GaY2BN4 (space group P3m1) by GGA-PBEsol => unit cell volume (8 atoms) 106.4 Å³, volume per atom 13.30 Å³
MgNb2O6 (space group #60) by r²SCAN+rVV10 => unit cell volume 404.6 Å³, number of formula units Z 4, volume per atom 11.24 Å³
VAu3 (space group #139) by r²SCAN (remark: not the ground state) => unit cell volume (Z = 2) 135.5 Å³
D023 HfAl3 (space group I4/mmm) by optB88-vdW => unit cell volume 275.6 Å³, number of atoms in the cell 16
MgScZn (space group #129) by HSE => unit cell volume 121.5 Å³, number of formula units Z 2
ZrMoS3Te (space group P3m1) by BEEF-vdW (remark: doubtful) => unit cell volume 137.5 Å³, number of formula units Z 1
CoPdNi2 (space group #166) by BEEF-vdW => unit cell volume (hexagonal axes) 148.8 Å³, number of atoms in the cell 12
Si5CGe4 (space group I-4m2) by DFT-LDA => unit cell volume 361.3 Å³, number of formula units Z 2